DFT results

monoclinic Ba3Mg2Sb4 in C2/m | r²SCAN+rVV10 | E above hull 0.0 meV per atom | E_coh per atom 3.46 eV atom⁻¹ | electronic density of states at the Fermi level N(EF) 0.10 per eV per atom | Sommerfeld parameter γ from the bare DOS at EF 2.07 mJ/(mol K²) | volumetric mass density 4.98 g/cc | formation energy with SOC -1.078 eV atom⁻¹